Calculated properties

| Formula | Method | Calculated density [g cm⁻³] |
|---|---|---|
| LiMgPdSn-type FeCoRuSi | DFT-r2SCAN | 8.50 |